Compound; Space group; Method; Result
Ca₂Cu₄AuGe₃; P4̄m2, No. 115; DFT-r2SCAN; "main component V_zz of the EFG tensor at Ca 0.68 ×10²¹ V/m²; Ca quadrupolar asymmetry parameter η_Q 0.08; unsigned quadrupole coupling constant (QCC) of Ca 0.673 MHz; highest-frequency Ca NQR line 0.144 MHz"
Pt₂VAl; P4/mmm, No. 123; DFT-r2SCAN; "main component V_zz of the EFG tensor at V -0.98 ×10²¹ V/m²; V quadrupolar asymmetry parameter η_Q 0.00; unsigned quadrupole coupling constant (QCC) of V 1.23 MHz; highest-frequency V NQR line 0.264 MHz; main component V_zz of the EFG tensor at Al -0.24 ×10²¹ V/m²; Al quadrupolar asymmetry parameter η_Q 0.00"
CsBiHgBr6; P312; r2SCAN+rVV10; "main component V_zz of the EFG tensor at Cs -3.25 ×10²¹ V/m²; Cs quadrupolar asymmetry parameter η_Q 0.00; unsigned quadrupole coupling constant (QCC) of Cs 0.270 MHz; highest-frequency Cs NQR line 0.058 MHz; main component V_zz of the EFG tensor at Bi -1.00 ×10²¹ V/m²; Bi quadrupolar asymmetry parameter η_Q 0.00"
PdGaTeO₆; C2/c, No. 15; DFT-r2SCAN; "main component V_zz of the EFG tensor at Ga 4.11 ×10²¹ V/m²; Ga quadrupolar asymmetry parameter η_Q 0.36; unsigned quadrupole coupling constant (QCC) of Ga 17.0 MHz; highest-frequency Ga NQR line 8.68 MHz; main component V_zz of the EFG tensor at Te -9.30 ×10²¹ V/m²; Te quadrupolar asymmetry parameter η_Q 0.44"